DFT results

Calculations on monoclinic BaVS<sub>3</sub> (barium vanadium trisulfide) (Cc) with r2SCAN and HSE06 yield a clamped-ion dielectric permittivity ε(∞) of 6.50, an ε<sub>0</sub> − ε<sub>∞</sub> of 9.22, an optical refractive index of 2.55, a birefringence Δn of 0.366, a sub-bandgap reflectance of 0.190 and an electronic polarizability α<sub>e</sub> of 18.3 Å³ per formula unit.
With r2SCAN+U, we obtain for triclinic SrV<sub>8</sub>O<sub>20</sub> (P1) a G-modulus of 33 GPa and an E-modulus of 84 GPa.
With r2SCAN+rVV10, we obtain for Pr3TiSb5 (P63/mcm) a minimum titanium–antimony bond distance d<sub>min</sub> of 2.85 Å, a nearest-neighbour spacing d(Sb–Sb) of 3.12 Å and a minimum praseodymium–antimony bond distance d<sub>min</sub> of 3.19 Å.
With DFT-r2SCAN, we obtain for monoclinic Ca<sub>2</sub>SnO<sub>2</sub>S<sub>2</sub> (C2/m) (for T = 600 K) a frequency at 50% cumulative lattice thermal conductivity for 100 nm grains of 74 1/cm and a frequency at 90% cumulative lattice thermal conductivity for 100 nm grains of 294 1/cm.
With DFT-r2SCAN, we obtain for orthorhombic Sr<sub>2</sub>AuF<sub>6</sub> (Cmce) (for T = 300 K) an a-axis κ<sub>ph</sub> within one 100 nm crystallite of 1.8 W/mK, a lattice contribution to the thermal conductivity along b within one grain of size 100 nm of 2.5 W/mK and a c-axis κ<sub>ph</sub> within one 100 nm crystallite of 2.4 W/mK.
With AM05, we obtain for hexagonal Ta<sub>3</sub>Zr<sub>3</sub>GaBi<sub>2</sub> (P-62m) (remark: doubtful: the cell's symmetry or starting geometry may have kept it from a lower structure) a ΔE<sub>f</sub> of -0.17 eV per atom.
With r2SCAN + SOC, we obtain for beta-Sr<sub>2</sub>GeN<sub>2</sub> (remark: The undoped crystal's own electrons and holes change the coefficient by 10 μV/K or more up to 10²⁰ per cm³ at 300 K, up to 10²⁰ at 600 K and up to 10²⁰ at 900 K, and the second set's often at heavier doping and lower temperature too. Those values, of which some even have their sign reversed, hang on the overlap, and on giving electrons and holes the same relaxation time. r2SCAN can close a real gap. HSE06 gives these bands a gap of 0.01 eV) an intrinsic Seebeck coefficient at 300 K of -10 μV K⁻¹, an intrinsic Seebeck coefficient at 600 K of -19 μV K⁻¹ and an intrinsic Seebeck coefficient at 900 K of -20 μV K⁻¹.
Calculations on K3Mn5Al2TiO16 (P-1) with r2SCAN+rVV10 (remark: the magnetic order is undecided) yield a largest local moment of 3.12 Bohr magnetons, a magnetization of 0.29 T and a lowest energy among non-FM spin configurations, referenced to FM of -24 meV per magnetic atom.